First-principles data

MnP-type CrP [Pnma]; PET-OMat-S (machine-learned potential); unit cell volume (8 atoms) 97.44 Å³
CaC6 [Cmmm, no. 65]; DFT (r2SCAN); unit cell volume 137.2 Å³; number of formula units Z 2
alpha2-Ti3Al; SevenNet-l3i5 (machine-learned potential); unit cell volume 133.4 Å³; number of formula units Z 2
AgBiI4 [P2/c, no. 13]; r²SCAN+D4; unit cell volume (Z = 2) 463.2 Å³; volume per atom 38.60 Å³